Task: estimate the HSE06 result for a nearest-neighbor Cl<sub>Te</sub>–Cl<sub>Te</sub> pair in CdTe (remark: the host may rearrange around Cl_Te–Cl_Te(0); shallow levels aren't counted).
Answer: lowest stable charge state 0 e

Task: estimate the HSE06 result for a nearest-neighbor V<sub>O</sub>–N<sub>O</sub> pair in tetragonal GeO<sub>2</sub> (remark: shallow levels aren't counted).
Answer: lowest stable charge state -1 e

Task: estimate the HSE06 result for a nearest-neighbor V<sub>Zn</sub>–Hf<sub>In</sub> pair in InGaZnO<sub>4</sub> in P2/m, no. 10 (ordered alloy) (remark: shallow levels aren't counted).
Answer: lowest stable charge state -1 e

Task: estimate the HSE06 result for F on O's site next to a vacancy of O in wurtzite BeO in P63mc (remark: F_O–v_O(-2) has rearranged away from the named sites; shallow levels aren't counted).
Answer: lowest stable charge state -2 e

Q: What does HSE06 give for a nearest-neighbor Si<sub>Al</sub>–Hf<sub>Al</sub> pair in α-Al<sub>2</sub>O<sub>3</sub> in R-3c, no. 167 (remark: Hf_Al–Si_Al(-4) can rearrange into a lower defect; some electrons of Hf_Al–Si_Al(-4) may be the host's own; shallow levels aren't counted)?
A: The lowest stable charge state is -4 e.

Task: estimate the HSE06 result for a nearest-neighbor Cl<sub>S</sub>–Al<sub>Zn</sub> pair in zincblende ZnS in F-43m, no. 216 (remark: the host may rearrange around Al_Zn–Cl_S(0); shallow levels aren't counted).
Answer: lowest stable charge state 0 e

Task: estimate the HSE06 result for a nearest-neighbor Sr<sub>Hf</sub>–N<sub>O</sub> pair in monoclinic HfO<sub>2</sub> (remark: shallow levels aren't counted).
Answer: lowest stable charge state -3 e

Q: What does HSE06 give for a nearest-neighbor Na<sub>Cu</sub>–Mg<sub>Cu</sub> pair in cuprite Cu<sub>2</sub>O (remark: the host may rearrange around Mg_Cu–Na_Cu(-1); shallow levels aren't counted)?
A: The lowest stable charge state is -1 e.

Task: estimate the HSE06 result for a nearest-neighbor Mg<sub>Sc</sub>–Al<sub>Sc</sub> pair in cubic Sc<sub>2</sub>O<sub>3</sub> in Ia-3, no. 206 (remark: shallow levels aren't counted).
Answer: lowest stable charge state -1 e

Task: estimate the HSE06 result for a nearest-neighbor Ga<sub>Hf</sub>–F<sub>O</sub> pair in ordered Hf<sub>0.5</sub>Zr<sub>0.5</sub>O<sub>2</sub> in Pc, no. 7 (ordered alloy) (remark: the host may rearrange around F_O–Ga_Hf(-2); shallow levels aren't counted).
Answer: lowest stable charge state -2 e

Q: What does HSE06 give for a nearest-neighbor F<sub>i</sub>–Ca<sub>Ga</sub> pair in GaN (remark: Ca_Ga–F_i can rearrange into a lower defect; shallow levels aren't counted)?
A: The lowest stable charge state is -2 e.

Task: estimate the HSE06 result for a nearest-neighbor Ca<sub>Y</sub>–Ca<sub>Y</sub> pair in C-type Y<sub>2</sub>O<sub>3</sub> (remark: shallow levels aren't counted).
Answer: lowest stable charge state -2 e

Q: What does HSE06 give for a nearest-neighbor Ti<sub>Zr</sub>–Sc<sub>Zr</sub> pair in monoclinic ZrO<sub>2</sub> in P2<sub>1</sub>/c, no. 14 (remark: shallow levels aren't counted)?
A: The lowest stable charge state is -2 e.